Formula, Space group, Functional, Result
BaLaSi4N7, #186, r²SCAN, rms displacement along one axis at 0 K (Ba) 0.036 Å; rms displacement along one axis at 0 K (La) 0.032 Å; rms displacement along one axis at 0 K (Si) 0.041 Å; rms displacement along one axis at 0 K (N) 0.055 Å
ScGeMoO6, #102, r2SCAN+U, rms displacement along one axis at 0 K (Sc) 0.041 Å; rms displacement along one axis at 0 K (Ge) 0.034 Å; rms displacement along one axis at 0 K (Mo) 0.030 Å; rms displacement along one axis at 0 K (O) 0.053 Å